compound  symmetry  method  result
B$_{2}$Rh$_{2}$Sc  I4/mmm, no. 139  r2SCAN meta-GGA  3d-projected local density of states at the Fermi level per eV per scandium atom 0.60; 4d-projected local density of states at the Fermi level per eV per rhodium atom 0.25; 2p-projected local density of states at the Fermi level per eV per boron atom 0.23
BaGe$_{2}$Pd$_{2}$  Cmcm, no. 63  r2SCAN meta-GGA  5d-projected local density of states at the Fermi level per eV per barium atom 0.22; 4d-projected local density of states at the Fermi level per eV per palladium atom 0.18; 4s-projected local density of states at the Fermi level per eV per germanium atom 0.041; 4p-projected local density of states at the Fermi level per eV per germanium atom 0.32
SrNi3B  Imma  r2SCAN meta-GGA  4d-projected local density of states at the Fermi level per eV per strontium atom 0.19; 3d-projected local density of states at the Fermi level per eV per nickel atom 0.42; 2p-projected local density of states at the Fermi level per eV per boron atom 0.22
MgScSn  P4/nmm, no. 129  r2SCAN meta-GGA  3d-projected local density of states at the Fermi level per eV per scandium atom 1.04; 5s-projected local density of states at the Fermi level per eV per tin atom 0.014; 5p-projected local density of states at the Fermi level per eV per tin atom 0.15
Ca$_{3}$Ni$_{4}$Zn$_{2}$  C2/m, no. 12  r2SCAN meta-GGA  3d-projected local density of states at the Fermi level per eV per calcium atom 0.26; 3d-projected local density of states at the Fermi level per eV per nickel atom 0.48; 3d-projected local density of states at the Fermi level per eV per zinc atom 0.013
Cr$_{2}$V$_{3}$  I4/mmm, no. 139  r2SCAN meta-GGA  3d-projected local density of states at the Fermi level per eV per vanadium atom 0.90; 3d-projected local density of states at the Fermi level per eV per chromium atom 0.68
ScV2O4  I41/amd  r2SCAN+U  3d-projected local density of states at the Fermi level per eV per scandium atom 0.028; 3d-projected local density of states at the Fermi level per eV per vanadium atom 0.43; 2p-projected local density of states at the Fermi level per eV per oxygen atom 0.029
CsCdAmTe3  Cmcm  r2SCAN+rVV10  4d-projected local density of states at the Fermi level per eV per cadmium atom 0.007; 6d-projected local density of states at the Fermi level per eV per americium atom 0.062; 5f-projected local density of states at the Fermi level per eV per americium atom 1.62; 5s-projected local density of states at the Fermi level per eV per tellurium atom 0.003; 5p-projected local density of states at the Fermi level per eV per tellurium atom 0.28